First-principles data

compound	space group	method	result
Sr<sub>2</sub>YPdO<sub>6</sub>	P2<sub>1</sub>/c	r2SCAN	bulk over shear modulus 2.39; longitudinal sound speed 6.28 km/s; transverse sound speed 3.25 km/s; mean sound speed 3.64 km/s; Debye temperature 453 K; minimum lattice thermal conductivity 1.2 W/(m K)
NiPt<sub>5</sub>Cu<sub>4</sub>	P4/mmm	PET-OMat-S (machine-learned potential)	volume 14 Å³/atom
K2Li2ZrSe4	C2/m	r²SCAN shifted to the HSE06 gap	computed onset above band gap 0.09 eV; onset of direct absorption at 10 per μm 2.92 eV; direct absorption at 589 nm 6.2 per μm; efficiency of an ideal solar cell 0.5 μm thick by direct absorption 26.2 %
TiMoCrMn	F-43m	r2SCAN	electrons per atom (filled shells, Mn 3d) 5.9; band centre from the Fermi level (filled shells, Mn 3d) -1.85 eV